Calculated properties

tetragonal Al$_4$CoAg$_5$ [#123] by PET-OMat-S (machine-learned potential) -> cell volume V 163.4 Å³, number of atoms in the cell 10
K2NaCl3 [P-3m1] by r²SCAN -> unit cell volume (6 atoms) 167.4 Å³
rhombohedral Al$_5$P$_2$AsSb$_2$ [#160] by HSE06 -> volume of the conventional unit cell (hexagonal axes, 30 atoms) 728.8 Å³
Sr2SnTiO6 [P4/mmm] by PBE+rVV10L -> cell volume (10 atoms) 129.7 Å³, volume per atom 12.97 Å³
monoclinic Ge$_2$Si$_5$H$_2$ [#8] by r2SCAN+D4 -> volume of the conventional unit cell (Z = 12) 2230 Å³
monoclinic Al$_4$In$_2$AsPSb$_4$ [#8] by r²SCAN -> cell volume (24 atoms) 685.8 Å³
tetragonal InLi$_8$ [#139] by PBEsol -> unit cell volume (18 atoms) 341.4 Å³
monoclinic RaSe$_2$ [#15] by PBEsol -> unit cell volume 412.0 Å³, number of atoms in the cell 12